First-principles data

Crystal; Symmetry; Method; Total spin moment [μB per formula unit]
alpha-quartz GeO2; P3121; HSE06; 0.00
CdCN2; R-3m; r2SCAN; 0.00
spinel MnFe2O4; -; r²SCAN+U; 5.00
RbBrF6; R-3m; r2SCAN; 0.00
Gd2SiBr2; P-3m1; r²SCAN+rVV10; 0.00
CsKHfO3; I4mm; r2SCAN; 0.00
Tl4BaCl6; P4/mmm; r²SCAN+rVV10; 0.00
YFe3; R-3m; HSEsol; 7.21